DFT results

We ran r2SCAN on TcSrF6 (R-3) and found that its n(Tc 4d) per atom summed over filled states is 4.5, its VBM-referenced center of mass of the occupied Tc 4d partial DOS is -3.25 eV, its n(F 2p) per atom summed over filled states is 5.6 and its VBM-referenced center of mass of the occupied F 2p partial DOS is -4.06 eV. When Mn3SbTe3 (P63/m) is calculated with r2SCAN+rVV10, the n(Te 5s) per atom summed over filled states is 1.9, the centre of gravity of the occupied Te 5s states with respect to the Fermi energy is -11.76 eV, the n(Te 5p) per atom summed over filled states is 4.6 and the centre of gravity of the occupied Te 5p states with respect to the Fermi energy is -3.28 eV. We ran r2SCAN+U on PuPbTlBr6 (P-31c) and found that its n(Tl 6s) per atom summed over filled states is 2.0, its VBM-referenced center of mass of the occupied Tl 6s partial DOS is -3.83 eV, its n(Tl 6p) per atom summed over filled states is 0.7, its n(Pb 6s) per atom summed over filled states is 2.0, its VBM-referenced center of mass of the occupied Pb 6s partial DOS is -6.73 eV and its n(Pb 6p) per atom summed over filled states is 1.3. When CoZr2 (Cmcm) is calculated with r2SCAN, the n(Zr 4d) per atom summed over filled states is 3.1, the centre of gravity of the occupied Zr 4d states with respect to the Fermi energy is -1.85 eV, the n(Co 3d) per atom summed over filled states is 7.9 and the centre of gravity of the occupied Co 3d states with respect to the Fermi energy is -1.99 eV. We ran r2SCAN on Cu4Pt4Mn (I4/mmm) and found that its n(Mn 3d) per atom summed over filled states is 5.5, its centre of gravity of the occupied Mn 3d states with respect to the Fermi energy is -2.93 eV, its n(Pt 5d) per atom summed over filled states is 9.1, its centre of gravity of the occupied Pt 5d states with respect to the Fermi energy is -3.19 eV, its n(Cu 3d) per atom summed over filled states is 9.7 and its centre of gravity of the occupied Cu 3d states with respect to the Fermi energy is -2.61 eV. We ran r2SCAN+U on NiV5P6O24 (P1) and found that its n(Ni 3d) per atom summed over filled states is 8.2, its VBM-referenced center of mass of the occupied Ni 3d partial DOS is -3.34 eV, its n(V 3d) per atom summed over filled states is 3.0, its VBM-referenced center of mass of the occupied V 3d partial DOS is -3.07 eV, its n(P 3p) per atom summed over filled states is 1.0 and its VBM-referenced center of mass of the occupied P 3p partial DOS is -7.02 eV. When LaSO4Br (C2/m) is calculated with r2SCAN, the n(La 5d) per atom summed over filled states is 1.1, the VBM-referenced center of mass of the occupied La 5d partial DOS is -4.48 eV, the n(La 4f) per atom summed over filled states is 0.2, the VBM-referenced center of mass of the occupied La 4f partial DOS is -3.08 eV, the n(S 3p) per atom summed over filled states is 1.2 and the VBM-referenced center of mass of the occupied S 3p partial DOS is -7.97 eV. We ran r2SCAN on pyrochlore Tc2Dy2O7 and found that its n(Dy 5d) per atom summed over filled states is 1.1, its VBM-referenced center of mass of the occupied Dy 5d partial DOS is -4.47 eV, its n(Tc 4d) per atom summed over filled states is 4.7, its VBM-referenced center of mass of the occupied Tc 4d partial DOS is -3.47 eV, its n(O 2p) per atom summed over filled states is 4.9 and its VBM-referenced center of mass of the occupied O 2p partial DOS is -4.01 eV. When Pd8Si2Te (C2/m) is calculated with r2SCAN, the n(Pd 4d) per atom summed over filled states is 9.3, the centre of gravity of the occupied Pd 4d states with respect to the Fermi energy is -3.17 eV, the n(Si 3p) per atom summed over filled states is 2.7, the centre of gravity of the occupied Si 3p states with respect to the Fermi energy is -4.67 eV, the n(Te 5s) per atom summed over filled states is 1.7 and the centre of gravity of the occupied Te 5s states with respect to the Fermi energy is -12.53 eV. When BiTlF4 (P2_1/m) is calculated with r2SCAN, the n(Bi 6p) per atom summed over filled states is 1.0, the VBM-referenced center of mass of the occupied Bi 6p partial DOS is -4.31 eV, the n(F 2p) per atom summed over filled states is 5.6 and the VBM-referenced center of mass of the occupied F 2p partial DOS is -2.94 eV. When AlMoTiHf (F-43m) is calculated with r2SCAN, the n(Hf 5d) per atom summed over filled states is 3.1, the centre of gravity of the occupied Hf 5d states with respect to the Fermi energy is -2.00 eV, the n(Ti 3d) per atom summed over filled states is 2.8, the centre of gravity of the occupied Ti 3d states with respect to the Fermi energy is -1.48 eV, the n(Mo 4d) per atom summed over filled states is 5.5 and the centre of gravity of the occupied Mo 4d states with respect to the Fermi energy is -1.62 eV. We ran r2SCAN on Y5CaN6 (C2/m) and found that its n(Y 4d) per atom summed over filled states is 1.5, its centre of gravity of the occupied Y 4d states with respect to the Fermi energy is -1.52 eV, its n(N 2p) per atom summed over filled states is 4.2 and its centre of gravity of the occupied N 2p states with respect to the Fermi energy is -1.22 eV. We ran r2SCAN on Nb9W (P21/m) and found that its n(Nb 4d) per atom summed over filled states is 4.2, its centre of gravity of the occupied Nb 4d states with respect to the Fermi energy is -1.70 eV, its n(W 5d) per atom summed over filled states is 4.9 and its centre of gravity of the occupied W 5d states with respect to the Fermi energy is -1.96 eV. We ran r2SCAN+U on Ti9La4Si4O30 (C2/m) and found that its n(La 5d) per atom summed over filled states is 1.1, its centre of gravity of the occupied La 5d states with respect to the Fermi energy is -5.96 eV, its n(La 4f) per atom summed over filled states is 0.2, its centre of gravity of the occupied La 4f states with respect to the Fermi energy is -4.94 eV, its n(Ti 3d) per atom summed over filled states is 2.0 and its centre of gravity of the occupied Ti 3d states with respect to the Fermi energy is -5.21 eV. When InAuTi2 (Pmmn) is calculated with r2SCAN, the n(In 5p) per atom summed over filled states is 2.8 and the centre of gravity of the occupied In 5p states with respect to the Fermi energy is -2.98 eV. We ran r2SCAN on Nb4Ta2Ti5 (C2/m) and found that its n(Ti 3d) per atom summed over filled states is 2.8, its centre of gravity of the occupied Ti 3d states with respect to the Fermi energy is -1.14 eV, its n(Ta 5d) per atom summed over filled states is 4.1, its centre of gravity of the occupied Ta 5d states with respect to the Fermi energy is -1.68 eV, its n(Nb 4d) per atom summed over filled states is 4.4 and its centre of gravity of the occupied Nb 4d states with respect to the Fermi energy is -1.61 eV.